Calculated properties

* BaCuGa2Si in Imm2, no. 44: r²SCAN energy above hull 82 meV/atom, cohesive energy 3.61 eV/atom, states at Fermi level 0.29 per eV per atom, unenhanced Sommerfeld coefficient 3.40 mJ/(mol K²), density 5.97 g/cm³
* Ni2HfO5 in Pbam, no. 55: PET-OMat, harmonic, at constant volume, on a structure that the potential relaxed and DFT didn't harmonic heat capacity at 298 K by a learned potential 148.0 J/(mol K)
* Ru2Ir3Co2 in C2/m, no. 12: PBEsol+DMFT electronic heat capacity coefficient γ 32.039 mJ/(mol K²)
* SrRuO3 in Imma, no. 74: PBEsol+DMFT electronic heat capacity coefficient γ 38.635 mJ/(mol K²); vs observed: SrRuO3 (Pnma): Sommerfeld coefficient = 33 mJ/(mol K²)
* HfIr4Al3 in P4/mmm, no. 123: r²SCAN energy above hull 27 meV/atom, cohesive energy 6.73 eV/atom, states at Fermi level 0.26 per eV per atom, unenhanced Sommerfeld coefficient 4.80 mJ/(mol K²), density 14.71 g/cm³, formation energy with spin-orbit coupling -1.009 eV/atom
* Ba8RhPtAg2 in P2/m, no. 10: r²SCAN energy above hull 29 meV/atom, cohesive energy 3.09 eV/atom, states at Fermi level 0.47 per eV per atom, unenhanced Sommerfeld coefficient 13.3 mJ/(mol K²), density 4.76 g/cm³, formation energy with spin-orbit coupling -0.314 eV/atom
* NiAs-type NbS: PBEsol+DMFT electronic heat capacity coefficient γ 3.544 mJ/(mol K²)
* Gd2Ni2O5 in R32, no. 155: PET-OMat, harmonic, on a structure that the potential relaxed and DFT didn't ratio of the lowest phonon gap's upper edge to its lower (1 if there is no gap) by a learned potential 1, zero-point energy by a learned potential 52.5 meV per atom, vibrational entropy at 298 K by a learned potential 208.8 J/(mol K)
* AgAuAl2O4 in P-6m2, no. 187: r²SCAN isochoric heat capacity (50 K) 24.0 J/(mol K), isochoric heat capacity (100 K) 55.2 J/(mol K), isochoric heat capacity (200 K) 111.2 J/(mol K), isochoric heat capacity (298 K) 146.4 J/(mol K), isochoric heat capacity (600 K) 183.2 J/(mol K), isochoric heat capacity (1000 K) 193.6 J/(mol K)
* TiFe4P2 in P4_2/mnm, no. 136: r²SCAN energy above hull 96 meV/atom, cohesive energy 4.79 eV/atom, states at Fermi level 0.64 per eV per atom, unenhanced Sommerfeld coefficient 10.57 mJ/(mol K²), density 6.44 g/cm³
* Gd in R-3m, no. 166: r²SCAN energy above hull 21 meV/atom, cohesive energy 4.00 eV/atom, states at Fermi level 0.75 per eV per atom, unenhanced Sommerfeld coefficient 1.77 mJ/(mol K²), density 7.61 g/cm³; vs observed: Gd (P63/mmc): cohesive energy = 4.14 eV per atom (0 K); Gd (hcp, P63/mmc): density = 7.901 g/cm³; Gd (α, P63/mmc): Sommerfeld coefficient = 4.48 mJ/(mol K²)
* Ba2Ni2Ga in C2/c: r²SCAN energy above hull 121 meV/atom, cohesive energy 3.37 eV/atom, states at Fermi level 0.48 per eV per atom, unenhanced Sommerfeld coefficient 5.65 mJ/(mol K²), density 6.05 g/cm³
* MoIrP in Pnma, no. 62: r²SCAN energy above hull 47 meV/atom, cohesive energy 5.93 eV/atom, states at Fermi level 0.19 per eV per atom, unenhanced Sommerfeld coefficient 1.35 mJ/(mol K²), density 12.76 g/cm³, formation energy with spin-orbit coupling -0.532 eV/atom
* Ti5Ge3N in P6_3/mcm, no. 193: r²SCAN energy above hull 0.0 meV/atom, cohesive energy 5.48 eV/atom, states at Fermi level 0.51 per eV per atom, unenhanced Sommerfeld coefficient 10.71 mJ/(mol K²), density 6.14 g/cm³
* CaTi2S4 in C2/m, no. 12: r²SCAN energy above hull 56 meV/atom, cohesive energy 5.14 eV/atom, states at Fermi level 0.23 per eV per atom, unenhanced Sommerfeld coefficient 3.78 mJ/(mol K²), density 3.06 g/cm³
* Ti2AlC in R-3m, no. 166: PBEsol+DMFT electronic heat capacity coefficient γ 3.436 mJ/(mol K²); vs observed: Ti2AlC (MAX phase, P63/mmc): Sommerfeld coefficient = 4.6 mJ/(mol K²) (low-temperature heat capacity)
* Heusler ScNi2Al: PBEsol+DMFT electronic heat capacity coefficient γ 6.396 mJ/(mol K²)
* Li2MoO3(TeO3) in P2_1/c, no. 14: r²SCAN isochoric heat capacity (50 K) 29 J/(mol K), isochoric heat capacity (100 K) 76 J/(mol K), isochoric heat capacity (200 K) 148 J/(mol K), isochoric heat capacity (298 K) 186 J/(mol K), isochoric heat capacity (600 K) 228 J/(mol K), isochoric heat capacity (1000 K) 241 J/(mol K)
* CuNO3 in R-3c, no. 167: r²SCAN isochoric heat capacity (50 K) 21.5 J/(mol K), isochoric heat capacity (100 K) 47.5 J/(mol K), isochoric heat capacity (200 K) 71.0 J/(mol K), isochoric heat capacity (298 K) 84.5 J/(mol K), isochoric heat capacity (600 K) 107.0 J/(mol K), isochoric heat capacity (1000 K) 117.0 J/(mol K)
* CuAlO2 in I-42d: r²SCAN energy above hull 205 meV/atom, cohesive energy 5.37 eV/atom, states at Fermi level 0.03 per eV per atom, unenhanced Sommerfeld coefficient 0.32 mJ/(mol K²), density 4.66 g/cm³; vs observed: CuAlO2 (rhombohedral, R-3m): density = 5.104 g/cm³ (X-ray)
* BaZn3Sn4O12 in Im-3, no. 204: r²SCAN isochoric heat capacity (50 K) 64 J/(mol K), isochoric heat capacity (100 K) 170 J/(mol K), isochoric heat capacity (200 K) 320 J/(mol K), isochoric heat capacity (298 K) 394 J/(mol K), isochoric heat capacity (600 K) 468 J/(mol K), isochoric heat capacity (1000 K) 486 J/(mol K)
* ZrPtAl in Pnma, no. 62: r²SCAN energy above hull 9 meV/atom, cohesive energy 6.12 eV/atom, states at Fermi level 0.50 per eV per atom, unenhanced Sommerfeld coefficient 3.54 mJ/(mol K²), density 9.78 g/cm³, formation energy with spin-orbit coupling -1.136 eV/atom
* Sc3BO6 in Cmc2_1, no. 36: r²SCAN vibrational entropy (50 K) 3 J/(mol K), vibrational entropy (100 K) 22 J/(mol K), vibrational entropy (200 K) 80 J/(mol K), vibrational entropy (298 K) 138 J/(mol K), vibrational entropy (600 K) 278 J/(mol K), vibrational entropy (1000 K) 396 J/(mol K)
* Re2CoGa in F-43m, no. 216, with the lattice vectors of Mn2CoGa: PBEsol+DMFT electronic heat capacity coefficient γ 24.068 mJ/(mol K²)
* Sr3AlHO4 in I4/mcm: r²SCAN vibrational entropy (50 K) 15.3 J/(mol K), vibrational entropy (100 K) 58.5 J/(mol K), vibrational entropy (200 K) 137.7 J/(mol K), vibrational entropy (298 K) 198.9 J/(mol K), vibrational entropy (600 K) 331.2 J/(mol K), vibrational entropy (1000 K) 439.2 J/(mol K)
* NbMoSe2Te2 in P3m1, no. 156: PBEsol+DMFT electronic heat capacity coefficient γ 11.478 mJ/(mol K²)
* TlAg2RuBr8 in P2/m, no. 10: r²SCAN+rVV10 energy above hull 1 meV/atom, cohesive energy 2.75 eV/atom, states at Fermi level 0.27 per eV per atom, unenhanced Sommerfeld coefficient 7.6 mJ/(mol K²), density 5.83 g/cm³, formation energy with spin-orbit coupling -0.472 eV/atom
* Y2ZrPt9 in P4/mmm, no. 123: r²SCAN energy above hull 0.0 meV/atom, cohesive energy 6.51 eV/atom, states at Fermi level 0.52 per eV per atom, unenhanced Sommerfeld coefficient 14.6 mJ/(mol K²), density 16.6 g/cm³, formation energy with spin-orbit coupling -1.047 eV/atom
* PdSn4 with Co on 2 of 4 Pd sites: r²SCAN volume change on forming from the elements -5.92 %, heat of formation -0.134 eV/atom, energy above competing phases -0.0052 eV/atom
* ZrTiNi in P4/nmm, no. 129: r²SCAN energy above hull 16 meV/atom, cohesive energy 5.31 eV/atom, states at Fermi level 0.50 per eV per atom, unenhanced Sommerfeld coefficient 3.57 mJ/(mol K²), density 6.34 g/cm³
* Ta2MnCoIr2Zn2 in P-4m2, no. 115: r²SCAN energy above hull 27 meV/atom, cohesive energy 5.55 eV/atom, states at Fermi level 0.30 per eV per atom, unenhanced Sommerfeld coefficient 5.68 mJ/(mol K²), density 14.23 g/cm³, formation energy with spin-orbit coupling -0.416 eV/atom
* K5La4Si4O16F in I-4, no. 82: r²SCAN vibrational entropy (50 K) 45 J/(mol K), vibrational entropy (100 K) 180 J/(mol K), vibrational entropy (200 K) 447 J/(mol K), vibrational entropy (298 K) 657 J/(mol K), vibrational entropy (600 K) 1098 J/(mol K), vibrational entropy (1000 K) 1458 J/(mol K)